First-principles data

Crystal, Symmetry, System, Functional, Result
tungsten vanadium molybdenum selenide (WV2MoSe8), "Cm, No. 8", -, PBEsol+DMFT, electronic heat capacity coefficient γ 18.19 mJ/(mol K²)
cesium manganese arsenide (CsMnAs), "P4/nmm, No. 129", -, r²SCAN+rVV10, isochoric heat capacity (50 K) 33.6 J/(mol K); isochoric heat capacity (100 K) 56.7 J/(mol K); isochoric heat capacity (200 K) 69.3 J/(mol K); isochoric heat capacity (298 K) 72.3 J/(mol K); isochoric heat capacity (600 K) 74.1 J/(mol K); isochoric heat capacity (1000 K) 74.7 J/(mol K)
CaEu2AsCl3, P4/mmm, -, r²SCAN+rVV10, energy above hull 28 meV/atom; cohesive energy 4.33 eV/atom; states at Fermi level 0.06 per eV per atom; unenhanced Sommerfeld coefficient 0.98 mJ/(mol K²); density 4.34 g/cm³
Zr2AsP, "P6_3/mmc, No. 194", -, DFT-r2SCAN, energy above hull 0.0 meV/atom; cohesive energy 5.91 eV/atom; states at Fermi level 0.27 per eV per atom; unenhanced Sommerfeld coefficient 2.56 mJ/(mol K²); density 6.15 g/cm³
Tl2Cr2SiTe6, "C2/m, No. 12", -, r²SCAN+rVV10, energy above hull 56 meV/atom; cohesive energy 3.21 eV/atom; states at Fermi level 0.19 per eV per atom; unenhanced Sommerfeld coefficient 4.8 mJ/(mol K²); density 6.66 g/cm³; formation energy with spin-orbit coupling -0.278 eV/atom
Cu2CdSiTe2Se2, "Fmm2, No. 42", -, r²SCAN+rVV10, isochoric heat capacity (50 K) 78.4 J/(mol K); isochoric heat capacity (100 K) 136.8 J/(mol K); isochoric heat capacity (200 K) 176.8 J/(mol K); isochoric heat capacity (298 K) 188.0 J/(mol K); isochoric heat capacity (600 K) 196.8 J/(mol K); isochoric heat capacity (1000 K) 198.4 J/(mol K)
W2V2CN3, "Cmmm, No. 65", at the lattice parameters of Ti2V2CN3, PBEsol+DMFT, electronic heat capacity coefficient γ 18.536 mJ/(mol K²)
Ta4Ti3, P6/mmm, -, PBEsol+DMFT, electronic heat capacity coefficient γ 31.976 mJ/(mol K²)